{"formula": "Nb2Mo3Al", "sg": "R-3m", "xc": "HSE06 hybrid DFT", "unit cell volume (hexagonal axes, Z = 3) [Å³]": 296.3}
{"formula": "pyrite-type ZnSe₂", "xc": "DFT (PBE)", "unit cell volume [Å³]": 256.5, "number of atoms in the cell": 12}
{"formula": "cubic TiVMoRh", "sg": "F-43m, cubic", "xc": "r2SCAN meta-GGA", "unit cell volume (16 atoms) [Å³]": 229.9}
{"formula": "YZnGa5", "sg": "P4/mmm", "xc": "r2SCAN meta-GGA", "unit cell volume (Z = 1) [Å³]": 132.2}
{"formula": "tetragonal Ti₃Mo₂Co", "sg": "P4/mmm, tetragonal", "xc": "EAM (force field)", "unit cell volume [Å³]": 95.08, "number of atoms in the cell": 6}
{"formula": "triclinic La₂PdSiO₆", "sg": "P1, triclinic", "xc": "r2SCAN meta-GGA", "unit cell volume [Å³]": 1178, "number of atoms in the cell": 80}
{"formula": "hexagonal CaSc₂Ga₆", "sg": "P6/mmm, hexagonal", "xc": "r2SCAN meta-GGA", "unit cell volume (9 atoms) [Å³]": 168.2}
{"formula": "rhombohedral Mg₂CdZn₂O₅", "sg": "R3m, rhombohedral", "xc": "DFT (PBE)", "unit cell volume (hexagonal axes) [Å³]": 394.5, "number of formula units Z": 3}
{"formula": "orthorhombic SiS", "sg": "Pmna, orthorhombic", "xc": "r2SCAN+rVV10", "unit cell volume [Å³]": 359.5, "number of formula units Z": 8}
{"formula": "tetragonal Lu₂ZnIn", "sg": "I4/mmm, tetragonal", "xc": "PET-OMat-S (machine-learned potential)", "unit cell volume [Å³]": 186.1, "number of atoms in the cell": 8}
{"formula": "D023 MnPd₃", "sg": "I4/mmm, tetragonal", "xc": "DFT (PBEsol)", "unit cell volume [Å³]": 229.9, "number of formula units Z": 4}
{"formula": "monoclinic YCl₃", "sg": "C2/m, monoclinic", "xc": "PET-OMAD-S+D3(BJ) (machine-learned potential)", "unit cell volume (Z = 4) [Å³]": 450.9}
{"formula": "B2 ScIr", "xc": "PET-OMAD-S (machine-learned potential)", "unit cell volume [Å³]": 32.41, "number of atoms in the cell": 2}
{"formula": "orthorhombic LaMg₂PtIn₂", "sg": "Cmcm, orthorhombic", "xc": "r2SCAN meta-GGA", "unit cell volume [Å³]": 578.9, "number of atoms in the cell": 24, "volume per atom [Å³]": 24.12}
{"formula": "monoclinic BaTeO₂(SO₄)", "sg": "P2₁, monoclinic", "xc": "r2SCAN meta-GGA", "unit cell volume [Å³]": 1107, "number of formula units Z": 8}
{"formula": "monoclinic TiPtSe₄", "sg": "P2/m, monoclinic", "xc": "rev-vdW-DF2", "unit cell volume (6 atoms) [Å³]": 129.9, "volume per atom [Å³]": 21.65}